DFT results

compound & symmetry & theory & result \\
\hline
rhombohedral Cs$_3$AuC$_4$N$_4$ & R3c & HSE06 hybrid DFT & volume of the unit cell (hexagonal axes) 1920 Å³; number of atoms in the cell 72 \\
BaBi3Fe3TiO12 & R3 & r2SCAN+U & volume of the unit cell (hexagonal axes) 763.8 Å³; number of atoms in the cell 60 \\
orthorhombic SrBiCuS$_3$ & Cmcm & DFT (PBEsol) & volume of the unit cell 526.8 Å³; number of formula units Z 4; volume per atom 21.95 Å³ \\
hexagonal HfNi$_3$ & P6$_3$/mmc & PET-OMat-S (machine-learned potential) & volume of the unit cell (16 atoms) 205.2 Å³ \\
nadorite (PbSbO$_2$Cl) & - & MS0 & volume of the unit cell (20 atoms) 381.5 Å³ \\
trigonal Ca$_6$Sn$_2$O & P$\bar{3}$m1 & DFT (PBEsol) & volume of the unit cell 230.3 Å³; number of atoms in the cell 9 \\
rhombohedral HgAlO$_2$ & R$\bar{3}$m & DFT (PBE) & volume of the unit cell (hexagonal axes, 12 atoms) 146.1 Å³ \\
trigonal Ga$_2$AlBAs$_4$ & P3m1 & DFT (PBEsol) & volume of the unit cell (Z = 1) 163.1 Å³ \\